{"compound": "Hf₃ZnN", "space_group": "#63", "method": "the Boltzmann equation for a metal (r2SCAN, scaled by Ziman's formula, with PBEsol's spin-orbit correction)", "phonon contribution to the resistivity at 77 K from Ziman's formula with the r2SCAN functional and any spin-orbit coupling (SOC) correction [μΩ-cm]": 7.64}